r²SCAN predicts that Na5P3O10 in C2/c has a compression modulus of 43 GPa.
HISS gives YAgSi in P63/mmc a theoretical VBM–CBM gap of 0.0 eV.
RS-DDH gives RbKAu2SeS in Amm2 a theoretical VBM–CBM gap of 3.4 eV.
r²SCAN gives InTa2Se2S2 in Imm2 a shear modulus G of 27.2 GPa, an E-modulus of 68.9 GPa, a Poisson's ratio ν of 0.27, a mass density of 7.17 g/cm^3, a bulk modulus −V(∂P/∂V) of 43.7 GPa and a universal elastic anisotropy (AU) of 4.3.
r²SCAN predicts that Cu2PSe3 in Imm2 has a Vzz(Cu) of -0.93 ×10²¹ V/m², an EFG asymmetry parameter η at the Cu site of 0.17, a magnitude of the Cu quadrupole coupling constant of 4.93 MHz, a highest NQR transition frequency for Cu of 2.48 MHz, a Vzz(P) of -4.30 ×10²¹ V/m² and an EFG asymmetry parameter η at the P site of 0.38.
r2SCAN+U gives AgMnCrCl6 in P-31c a Nv at 300 K of 7.1e+19 cm^-3, a spacing between the uppermost valence band and the next one of like spin of 0.00 eV and an E_VBM − E_VBM(opposite spin) of 0.40 eV.
PBEsol predicts that SrLiAs in P-6m2 (remark: doubtful) has an average ε∞ of 9.329 and a long-wavelength index of refraction (isotropic average) of 3.054.
r²SCAN predicts that BaSeO3 in P21/c has an electron effective mass at 9° from the normal to the bc plane of 0.51 mₑ, an electron m* (∥ b) of 1.8 mₑ and an electron effective mass at 9° from the c axis of 3.1 mₑ.
r²SCAN predicts that a (101)-oriented surface of CaMoO4 in I41/amd (terminated by Ca over 2 O) has a vertical relaxation of surface calcium (negative towards the centre of the slab) of -0.36 Å.
PBEsol predicts that a neutral As-on-Gd antisite in GdZnAsO in P4/nmm (32 atoms per supercell) has a theoretical largest gap near EF of 0.584 eV and a theoretical ε(lowest unoccupied) − ε(highest occupied) of 0.584 eV.
HSE06 gives BaCuIn in P-6m2 a lowest optical-branch frequency at the BZ center (negative for an imaginary mode) of 87.49 cm^-1.
r2SCAN+rVV10 with HSE06 band edges gives an O dopant on an As site in ZnSnSbAs in Cc a number of unpaired electrons in the +1 charge state of 0.00, a number of unpaired electrons in the 0 charge state of 1 and a number of unpaired electrons in the -1 charge state of 0.00.
r2SCAN+rVV10 gives Fm-3m NbN(100) on Pmmn CuTe(001), fit 2 an interfacial work of separation of 1.02 J m⁻², a minimum atom–atom distance between film and substrate of 2.99 Å and a V_CPD of -1.41 eV.
r²SCAN predicts that a (01-12)-oriented surface of Ba2InPaO6 in R-3 has a γ_surf of 1.0 J m⁻².
r2SCAN+rVV10 gives BaSr2In2As4 in C2/m a theoretical hydrostatic deformation potential of the lowest direct gap (dE/d ln V) of 1.83 eV and a bulk modulus −V(∂P/∂V) of 40.4 GPa.
r2SCAN + spin-orbit coupling gives CoNiAl2 in P4/mmm a magnetic polarization J (spin only) of 0.18 T.